Q: What does DFT (LDA) give for SeS2 (C2)?
A: The volume of the unit cell is 253.9 Å³ and the number of formula units Z is 4.

Task: estimate the MACE-MPA-0 (machine-learned potential) result for CrNbO4 (I-4m2, No. 119).
Answer: cell volume 150.7 Å³ and number of atoms in the cell 12